Formula	Symmetry	Method	Reflectivity at 450 nm [%]	Reflectivity at 550 nm [%]	Reflectivity at 633 nm [%]	Reflectivity at 650 nm [%]
Ca7Bi3N2	Cmmm	r2SCAN+rVV10	35	28	24	24
Sr2PdSn6	P-3m1	DFT-r2SCAN	65	62	61	60
Pd7InSi2	I4/mmm	DFT-r2SCAN	54	58	60	61
Zr2PdPt9	P4/mmm	DFT-r2SCAN	57	62	66	66